First-principles data

Task: estimate the optB88-vdW result for Ti2S3Te [P3m1] (at 2 GPa).
Answer: N(E) within ~0.2 eV of E_F 0.371 states/eV per atom

Q: What does DFT-r2SCAN give for Li₆Be₃(BO₃)₄ [P1̄]?
A: The stiffness matrix element C45 is 2.5 GPa, the stiffness matrix element C46 is -3.9 GPa and the stiffness matrix element C56 is -30.2 GPa.

Task: estimate the DFT-r2SCAN result for Cd4SSe2Te [R3m] (+2% biaxial strain in the (10-10) plane).
Answer: lattice parameter c 43.70 Å, D_calc 5.311 g/cc, average nearest-neighbor distance 2.652 Å, shortest Cd–neighbor distance in the first coordination shell 2.558 Å, distance from Cd to its farthest first-shell neighbor 2.857 Å and out-of-plane strain ε_⊥ for the (101̄0) orientation -2.092 %

Q: What does DFT-r2SCAN give for Mn₂Rh₄GaAl [P4/mmm] (remark: metallic, and in good metals electrons carry most of the heat)?
A: The B/G is 2.23, the longitudinal acoustic velocity is 5.81 km/s, the shear-wave speed c_s is 3.08 km/s, the average speed of sound is 3.44 km/s, the Debye temperature θ_D is 429 K and the minimum lattice contribution to the thermal conductivity is 1.2 W/mK.

Task: estimate the DFT-r2SCAN result for Ag₂CdGeS₄ [Pna2₁].
Answer: temperature derivative of the energy gap at room temperature -0.28 meV/K, zero-point renormalisation (ZPR) of E_g -99 meV, vibrational correction to the energy gap at room temperature including zero-point motion -141 meV, band gap shift ΔE_g at room temperature relative to 0 K -42 meV and orientationally averaged clamped-ion permittivity 6.30

Task: estimate the r2SCAN + spin-orbit coupling result for KCuHfS₃ [Cmcm] (remark: The undoped crystal's own electrons and holes change the coefficient by 10 μV/K or more up to 10¹⁸ per cm³ at 900 K, and the second set's often at heavier doping and lower temperature too. Those values hang on the gap, and on giving electrons and holes the same relaxation time. r2SCAN usually makes a gap too narrow. HSE06 gives these bands a gap of 1.64 eV).
Answer: 600 K intrinsic carrier concentration 1.2e+16 cm^-3 and 900 K intrinsic carrier concentration 5.3e+17 cm^-3

Q: What does r2SCAN+rVV10 give for orthorhombic LaCrO₃(110) grown on rhombohedral NaRhO₂(0001)?
A: The W_sep is 1.38 J/m^2, the shortest film–substrate distance is 2.28 Å and the interface dipole barrier is 1.48 eV.

Task: estimate the DFT-PBEsol result for InAuAs₂ [C2/m] ((001) plane strained biaxially by -1.6%).
Answer: cell volume per atom 21.3 Å3/atom

Q: What does r2SCAN+rVV10 give for the HgGa₄As₄S(112̄0) surface [R3m]?
A: The surface energy per unit area is 0.73 J/m^2.

Q: What does r2SCAN+U give for Ba₆PuO₈ [Fm3̄m]?
A: The net magnetic moment μ is 0.27 μB/atom.

Task: estimate the DFT-r2SCAN result for NiAl6 [Cmcm].
Answer: D_calc 3.49 g/cc

Q: What does r2SCAN+U give for Cu2CoSiO5 [C2/m]?
A: The bulk modulus B_0 is 122 GPa.

Q: What does HSE06 + spin-orbit coupling give for n-type carriers in MgAs₂O₆ [P3̄1m]?
A: The largest ratio of power factor to scattering time at room temperature is 2.6 ×10¹⁰ W/(m K² s), the largest ratio of power factor to scattering time at 600 K is 7.1 ×10¹⁰ W/(m K² s) and the largest ratio of power factor to scattering time at 900 K is 13 ×10¹⁰ W/(m K² s).

Task: estimate the r2SCAN+U result for Mg₁₄MnTiO₁₆ [Pmmm].
Answer: electric field gradient V_zz at Mn 1.92 ×10²¹ V/m², η of the EFG at Mn 0.22, magnitude of the Mn quadrupole coupling constant 15.3 MHz, Mn NQR frequency ν_NQR (highest line) 4.55 MHz, electric field gradient V_zz at Ti -5.28 ×10²¹ V/m² and η of the EFG at Ti 0.08

Q: What does HSE06+D3(BJ) give for CdBi₂S₄ [R3̄m]?
A: The computed energy band gap is 1.41 eV.

Q: What does DFT-r2SCAN give for LiMg₆InS₈ [Fm3̄m]?
A: The net magnetic moment μ is 0.00 μB/atom.

Q: What does DFT-r2SCAN give for MgTa₂Pd₉ [I4/mmm] (remark: metallic, and in good metals electrons carry most of the heat)?
A: The B/G is 2.49, the longitudinal acoustic velocity is 4.84 km/s, the shear-wave speed c_s is 2.47 km/s, the average speed of sound is 2.77 km/s, the Debye temperature θ_D is 332 K and the minimum lattice contribution to the thermal conductivity is 0.88 W/mK.

Q: What does DFT-r2SCAN give for DyZn₅ [P6/mmm]?
A: The rigidity modulus is 56.8 GPa, the Young's modulus of elasticity is 142 GPa, the transverse contraction ratio is 0.25, the D_calc is 8.23 g/cc, the inverse volume compressibility is 92.8 GPa and the elastic anisotropy (universal index) is 0.18.

Task: estimate the r2SCAN+rVV10 result for Ba₂In₂Sb₃ [C2/m].
Answer: g(E_F) 0.17 per eV per atom

Q: What does r2SCAN+rVV10 give for trigonal Rb₂PtC₂(101̄0) grown on cubic LiBr(100), coincidence cell 2?
A: The W_sep is 0.153 J/m^2, the shortest film–substrate distance is 3.53 Å and the interface dipole barrier is -0.183 eV.

Q: What does DFT-r2SCAN give for NbMo₂Si₆ [C222]?
A: The lowest Γ-point phonon frequency excluding acoustic modes (imaginary reported as negative) is 182.1 cm^-1.

Q: What does DFT-HSE06 give for Sc on Hf's site in HfZrO4 [Pc] (an ordered alloy) (remark: the host may rearrange around Sc_Hf(+1))?
A: The (+/0) thermodynamic transition level above the valence band edge is 0.50 eV and the (+/0) thermodynamic transition level below the conduction band edge is 5.09 eV.

Q: What does PBEsol + spin-orbit coupling give for HfZrC₂ [P4/mmm]?
A: The ħω_p is 3.1 eV, the v_F,rms is 0.61 ×10⁶ m/s, the logarithmic moment ω_ln of the Eliashberg function is 41 meV, the Allen–Dynes root-mean-square phonon frequency ω_2 is 52 meV, the electron-phonon coupling constant λ times mean square phonon energy is 450 meV² and the λ-weighted median phonon energy is 58 meV.

Task: estimate the DFT-r2SCAN result for Sr₃Al₈ [Immm].
Answer: D_calc 2.90 g/cc, E_compound − E_competing phases 19 meV per atom, cohesive energy per atom 3.37 eV/atom and electronic DOS g(E_F) 0.42 per eV per atom

Task: estimate the DFT-r2SCAN result for Ag₃Zn₂In [Pmmn].
Answer: Ag 4d orbital occupancy per atom 9.8, centre of gravity of the occupied Ag 4d states with respect to the Fermi energy -5.22 eV, Zn 3d orbital occupancy per atom 10, centre of gravity of the occupied Zn 3d states with respect to the Fermi energy -7.81 eV, In 5s orbital occupancy per atom 1.5 and centre of gravity of the occupied In 5s states with respect to the Fermi energy -6.03 eV

Task: estimate the PBEsol+DMFT at 600 K with J = 0.3 eV and a fixed double counting result for CoPd₁₇Si₉ [Amm2] (j: 0.3, double counting: fixed, bands: pbesol, kelvin: 600).
Answer: magnetic-ion PDOS normalized to the total DOS at the poorer DMFT gap edge (0 when the gap is absent or determined by a wide band) 0.00 %

Task: estimate the DFT-HSE06 result for Ag2PbTiF8 [P2/m].
Answer: computed smallest valence-to-conduction band separation at the same k-point 3.61 eV, computed band gap in the presence of spin-orbit coupling 3.45 eV and computed E_g^dir (with SOC) 3.52 eV

Q: What does DFT-r2SCAN give for ScZrCu₂Sn₂ [P3m1]?
A: The free-carrier plasma frequency is 2.64 eV, the Fermi velocity v_F (rms) is 3.40 ×10⁵ m/s, the product of resistivity and mean free path is 24.4 ×10⁻¹⁶ Ω m², the smallest principal plasma frequency is 2.60 eV, the ħω_p (max) is 2.73 eV and the ρλ product along the best axis is 21.9 ×10⁻¹⁶ Ω m².

Task: estimate the r2SCAN shifted to the HSE06 gap + spin-orbit coupling result for RbAgBiF5 [C2/c].
Answer: optical absorption edge at 1 μm⁻¹ (direct transitions only) 4.37 eV, computed onset–gap separation (E_onset − E_gap) 0.17 eV, optical absorption edge at 10 μm⁻¹ (direct transitions only) 4.70 eV, absorption coefficient at 589 nm from direct transitions 0.00 per μm and ideal solar cell efficiency for a 0.5 μm thick absorber with direct absorption only 0.0 %

Q: What does DFT-r2SCAN give for LaMg₅Pt₂ [Immm]?
A: The g(E_F) is 0.51 per eV per atom.

Q: What does DFT-r2SCAN give for ZrTi₂NiPd₃As₄ [Pm]?
A: The free-carrier plasma frequency is 0.86 eV, the Fermi velocity v_F (rms) is 1.72 ×10⁵ m/s, the product of resistivity and mean free path is 124 ×10⁻¹⁶ Ω m², the smallest principal plasma frequency is 0.67 eV, the ħω_p (max) is 0.95 eV and the ρλ product along the best axis is 91.4 ×10⁻¹⁶ Ω m².

Q: What does r2SCAN with HSE06 band edges give for a phosphorus-on-silicon antisite defect in chalcopyrite ZnSiP₂ (growth conditions giving the lowest defect formation energy)?
A: The ΔH_f (E_F = E_VBM + E_g/2) is 0.65 eV.